Simulation summary

Cr₅Ir₆Al (space group Immm) was studied in DFT-r2SCAN, where its electronic density of states at the Fermi level N(EF) equals 0.70 per eV per atom.
Within DFT-HSE06, the (11-20) surface of Cs5CuSb2 (space group R-3m) (12.7 Å film) is found to have a surface electron affinity χ of 1.49 eV.
Conduction-band electrons in WTe₂ (space group P6̄m2) was studied in r2SCAN + SOC (remark: The undoped crystal's own electrons and holes change the coefficient by 10 μV/K or more up to 10¹⁹ per cm³ at 900 K, and the second set's often at heavier doping and lower temperature too. Those values hang on the gap, and on giving electrons and holes the same relaxation time. r2SCAN usually makes a gap too narrow. HSE06 gives these bands a gap of 0.97 eV), where its Seebeck coefficient at 900 K and a carrier concentration of 1e+18 cm⁻³ equals -281 μV/K, its Seebeck coefficient at 900 K and a carrier concentration of 1e+19 cm⁻³ equals -510 μV/K, its Seebeck coefficient at 900 K and a carrier concentration of 1e+20 cm⁻³ equals -337 μV/K and its Seebeck coefficient at 900 K and a carrier concentration of 1e+21 cm⁻³ equals -148 μV/K.
Within DFT-r2SCAN, the Ca₂Au₂Pb(100) surface (space group P4/mbm) (Pb-terminated, with Au beneath) is found to have a work function of 4.06 eV.
FrNa₂P (space group Pmmn) was studied in DFT-PBEsol, where its enthalpy of formation equals -0.26 eV per atom.
NiAu₄Cd (space group P4/mmm) was studied in DFT-r2SCAN (remark: without LO-TO splitting), where its highest-frequency Γ mode without LO–TO splitting equals 198 cm^-1.
CuMg₂Se₃ (space group P6₃/mcm) was studied in DFT-r2SCAN, where its real part of the dielectric function at 633 nm equals 2.4 and its ε2 at 633 nm equals 1.0.
hexagonal La(0001)/hexagonal BN(0001) was studied in r2SCAN+rVV10, where its shortest interatomic distance across the interface equals 2.87 Å and its interfacial dipole shift equals 0.941 eV.
MgZn2S3 (space group P3m1) was studied in DFT-HSE06, where its theoretical bandgap energy equals 3.56 eV.
Mn₃Si (space group Pm3̄m) was studied in TM, where its net magnetization equals 1.28 μ_B/atom.
C₉H₉N₃O₅ (space group P1̄) was studied in r2SCAN+rVV10 shifted to the HSE06 gap, where its index of refraction at 35° to the b-axis for a wavelength of 589 nm equals 1.51, its refractive index (589 nm, 43° from c) equals 1.99 and its refractive index (589 nm, 47° from c) equals 2.01.
Within r2SCAN+rVV10 and r2SCAN, ordered CdTe₀.₅S₀.₅ (space group I4̄2d) (remark: signs depend on the cell's orientation) is found to have a piezoelectric polarisation per unit strain, e14 of -0.21 C/m² and a piezoelectric polarisation per unit strain, e36 of -0.16 C/m².
Within DFT-PBEsol, BiSbSeTe₂ (space group C2) is found to have a length of lattice vector a of 10.86 Å, a lattice parameter b of 7.815 Å, a cell parameter along the c axis of 7.475 Å, a calculated density of 7.239 g cm⁻³, a mean nearest-neighbour (NN) spacing of 2.826 Å and a cell angle beta (conventional cell) of 105.8 deg.
A Mg_Sc center in YSc₃O₆ (space group Ia3̄) was studied in r2SCAN with HSE06 band edges, where its photoluminescence linewidth at 300 K for recombination of a conduction-band electron with the defect in charge state 0 equals 0.66 eV.
Within HSE06 + SOC, the junction between In₀.₂₅Al₀.₇₅As₀.₄₃₇₅P₀.₅₆₂₅ and GaAs, (001) orientation, at the in-plane lattice constant of GaAs is found to have a ΔEc (second layer relative to the first layer) of -0.070 eV, a ΔEv (first layer relative to the second layer) of -0.643 eV, a theoretical band gap of the first layer of 2.017 eV and a theoretical band gap of the second layer of 1.304 eV.
Within r2SCAN+U, Sr₂NiNbO₆ (space group C2/m) is found to have a n(Ni 3d) per atom summed over filled states of 8.0, a band center ε_3d − EF of occupied Ni states of -3.47 eV, a n(Nb 4d) per atom summed over filled states of 2.6, a band center ε_4d − EF of occupied Nb states of -4.18 eV, a n(O 2p) per atom summed over filled states of 5.1 and a band center ε_2p − EF of occupied O states of -2.70 eV.